Calculations on AgIn<sub>8</sub>Bi<sub>2</sub> (C2/m) with r²SCAN yield a V<sub>zz</sub> at the Ag nucleus of -5.79 ×10²¹ V/m², a (V<sub>xx</sub> − V<sub>yy</sub>)/V<sub>zz</sub> at the Ag site of 0.93, a V<sub>zz</sub> at the Bi nucleus of 22.9 ×10²¹ V/m², a (V<sub>xx</sub> − V<sub>yy</sub>)/V<sub>zz</sub> at the Bi site of 0.16, a Bi NQCC (absolute value) of 234 MHz and a highest nuclear quadrupole resonance frequency of bismuth of 38.9 MHz.
Calculations on Tl<sub>2</sub>UPuO<sub>6</sub> (Fm-3m) with r²SCAN yield a magnetic moment of 0.40 μB/atom.